Simulation summary

Task: estimate the r2SCAN meta-GGA result for Ag3Sn2Ge3P6 (I-43m).
Answer: ε_∞ 20.7, ionic dielectric constant 3.04, index of refraction 4.55, linear birefringence 0.000, below-gap reflectance 0.409 and electronic polarizability volume 60.7 Å³ per formula unit

Q: What does r2SCAN meta-GGA give for LaCu4P3 (P4/nmm)?
A: The G is 58.9 GPa, the E is 151 GPa, the Poisson's ratio is 0.28, the density is 6.56 g cm⁻³, the bulk modulus under hydrostatic loading is 115 GPa and the elastic anisotropy index Aᵁ is 0.26.

Q: What does HSE06+D3 give for a sheet of ReTe2 (P-1) (2 layers)?
A: The cleavage energy E_cl is 0.3 J/m2.

Task: estimate the r2SCAN shifted to the HSE06 gap result for Ca5MnN5 (Pbcm).
Answer: n (E ∥ a, λ = 589 nm) 2.72, refractive index along the b axis at 589 nm 2.76 and n_c(589 nm) 2.58

Q: What does r2SCAN meta-GGA give for TiNi4Ir (C2/m)?
A: The G is 93.0 GPa, the E is 246 GPa, the Poisson's ratio is 0.32, the density is 11.2 g cm⁻³, the bulk modulus under hydrostatic loading is 233 GPa and the elastic anisotropy index Aᵁ is 1.3.

Task: estimate the r2SCAN shifted to the HSE06 gap result for CaMn2Bi2 (P21/m).
Answer: refractive index along the b axis at 589 nm 3.82, refractive index at 589 nm at 39° to the c axis 3.94 and refractive index n at 43° from [100] (λ = 589 nm) 4.28

Task: estimate the HSE06 + spin-orbit coupling result for Hg0.625Mg0.375Te/MgTe on CdTe(110).
Answer: conduction band step from Hg0.625Mg0.375Te to MgTe 1.380 eV, valence band step from MgTe to Hg0.625Mg0.375Te 0.750 eV, calculated energy gap of Hg0.625Mg0.375Te 0.762 eV and calculated energy gap of MgTe 2.891 eV

Task: estimate the r2SCAN meta-GGA result for MnFe8 (I4/mmm).
Answer: G 59 GPa

Task: estimate the r2SCAN meta-GGA result for SrYMg2 (P4/mmm).
Answer: PDOS(E_F) of strontium 4d orbitals per eV per atom of Sr 0.81 and PDOS(E_F) of yttrium 4d orbitals per eV per atom of Y 1.27

Task: estimate the MPB, on r2SCAN with the gap of HSE06 result for Na3MoN3 (Cc).
Answer: minimum wavelength for anomalous GVD in a waveguide 838 nm

Task: estimate the r2SCAN meta-GGA result for Ag2Au3Zn6 (Cmmm).
Answer: Ag 4d electron count per atom (filled states) 9.8, Ag 4d-band center vs. E_F (occupied states) -5.54 eV, Au 5d electron count per atom (filled states) 9.8, Au 5d-band center vs. E_F (occupied states) -4.85 eV, Zn 3d electron count per atom (filled states) 10 and Zn 3d-band center vs. E_F (occupied states) -7.76 eV

Q: What does r2SCAN meta-GGA give for Ta3Zn2N (P4132)?
A: The PDOS(E_F) of tantalum 5d orbitals per eV per atom of Ta is 0.26, the PDOS(E_F) of zinc 3d orbitals per eV per atom of Zn is 0.010 and the PDOS(E_F) of nitrogen 2p orbitals per eV per atom of N is 0.036.